DFT results

1. tetragonal GaIr2Sc [P4/mmm]: r2SCAN computed fundamental gap including spin–orbit effects 0.00 eV
2. PdGeTe [P213]: HSE06 computed fundamental gap including spin–orbit effects 0.00 eV
3. hexagonal GaPtU [P-62m]: r2SCAN computed fundamental gap including spin–orbit effects 0.00 eV; vs observed: band gap = 0 eV (ZrNiAl type, a metal, no gap)
4. Ga1.25Sb0.75O3 [C2/m], random alloy: HSE06 (remark: The cell didn't keep the structure that is given, since its atoms moved up to 1.7 Å from their sites, so its values are those of a distorted form) computed fundamental gap including spin–orbit effects 3.16 eV
5. monoclinic ordered PbHf0.2Ti0.8O3 [Cm]: r2SCAN computed fundamental gap including spin–orbit effects 2.24 eV
6. monoclinic Au4Pd3Hf2 [C2/m]: r2SCAN computed fundamental gap including spin–orbit effects 0.00 eV
7. rhombohedral Ga2Pt3S2 [R-3m]: r2SCAN computed fundamental gap including spin–orbit effects 0.00 eV
8. rhombohedral BiAu2Sb [R-3m]: HSE06 computed fundamental gap including spin–orbit effects 0.00 eV
9. Ti2Ir3Pt3 [Pmmm]: r2SCAN computed fundamental gap including spin–orbit effects 0.00 eV
10. hexagonal PtPdLa2P2 [P-6m2]: r2SCAN computed fundamental gap including spin–orbit effects 0.00 eV
11. trigonal Pd2CeSrSb2 [P-3m1]: r²SCAN+rVV10 computed fundamental gap including spin–orbit effects 0.00 eV
12. monoclinic Zn2Au5Sr4 [P2/m]: r2SCAN computed fundamental gap including spin–orbit effects 0.00 eV
13. triclinic Ca4MgZn(AsO4)4·4H2O [P-1]: HSE06 computed fundamental gap including spin–orbit effects 5.85 eV
14. Zn0.629Cd0.371Te [F-43m], statistically disordered mixed crystal: HSE06 computed fundamental gap including spin–orbit effects 1.70 eV, computed band gap bowing parameter 0.30 eV
15. orthorhombic SnGa5Sr2 [Cmcm]: r2SCAN computed fundamental gap including spin–orbit effects 0.00 eV
16. Ba5Au4In [P4/mmm]: r2SCAN computed fundamental gap including spin–orbit effects 0.00 eV